We ran r²SCAN+U on FePdO2 [R-3m] and found that its total magnetization per formula unit is 0.00 μ_B.
When Nb2Co3Ni [P63/mmc] is calculated with r2SCAN, the magnetic moment per formula unit is 6.45 μB.
When AuPd$_{2}$As$_{6}$ [Pca2$_{1}$] is calculated with r2SCAN, the net moment is 0.00 μB/formula unit.
When CdHgSr [P$\bar{6}$m2] is calculated with r2SCAN, the magnetic moment is 0.00 μB per formula unit.
We ran r²SCAN+rVV10 on Al$_{2}$AgRbS$_{4}$ [I$\bar{4}$] and found that its net moment is 0.00 μB/formula unit.
We ran HISS on Zn$_{3}$MnTe$_{4}$ [P$\bar{4}$2m] and found that its magnetic moment per formula unit is 0.00 μB.
We ran r2SCAN on FeCo6 [C2/m] and found that its net magnetisation is 14.32 μB per formula unit.
When CrMo$_{3}$C$_{3}$ [Pmmn] is calculated with r2SCAN, the magnetic moment is 0.00 μB/formula unit.
We ran OFR2 on Au$_{2}$RuAg [I$\bar{4}$m2] (remark: another spin order may be lower) and found that its total magnetic moment is 1.88 μB per formula unit.
When VMg$_{30}$CuO$_{32}$ [P4/mmm] is calculated with r²SCAN+U, the total spin moment is 2.00 μB/formula unit.
We ran r2SCAN on Zr$_{3}$Mg [Pm$\bar{3}$m] and found that its total spin moment per formula unit is 0.00 μB.
When Cr$_{2}$AmP$_{4}$O$_{14}$ [P$\bar{1}$] is calculated with r²SCAN+U, the magnetic moment is 0.00 μB/formula unit.